DFT results

thenardite-type cadmium orthosilicate; PBE; volume: 13.0 Å³ per atom
tetragonal PdCu2TlO4 [I4/mmm, #139]; r²SCAN+rVV10; volume: 12.8 Å³ per atom
orthorhombic NbSr2O3N [Aem2, #39]; r²SCANh; volume: 14.8 Å³ per atom
monoclinic Ag3Cl2F4 [C2/m, #12]; r2SCAN; volume: 18.2 Å³ per atom
GdScCu4 [Pmma]; PBE; volume: 17.3 Å³ per atom
tetragonal Zn2SeTe [P-4m2, #115], P = 4 GPa; Stillinger-Weber (force field); volume: 24.4 Å³ per atom
orthorhombic Al3Cu [Cmmm, #65]; PBEsol; volume: 14.7 Å³ per atom
trigonal BeMgSrSb2 [P3m1, #156]; r2SCAN; volume: 27.4 Å³ per atom